Crystal  Space group  Case  Method  Remark  Highest power factor over relaxation time (300 K) [×10¹⁰ W/(m K² s)]  Highest power factor over relaxation time (600 K) [×10¹⁰ W/(m K² s)]  Highest power factor over relaxation time (900 K) [×10¹⁰ W/(m K² s)]
ZrTi2Pt4Sb4  I-42m  hole transport  r2SCAN+SOC  The undoped crystal's own electrons and holes change the coefficient by 10 μV/K or more up to 10¹⁹ per cm³ at 900 K, and the second set's often at heavier doping and lower temperature too. Those values hang on the gap, and on giving electrons and holes the same relaxation time. HSE06 gives these bands a gap of 1.40 eV  15  34  45